NiHo5Sb2 (Pnma) / r²SCAN+rVV10 / M_tot (excl. 4f): 0.98 μB per formula unit / magnetic polarization J with 4f moments omitted: 0.056 T / degree of spin polarisation at the Fermi energy in per cent (4f moments omitted): 37
Co2Nd2SiC (Immm) / r2SCAN / M_tot (excl. 4f): 0.00 μB per formula unit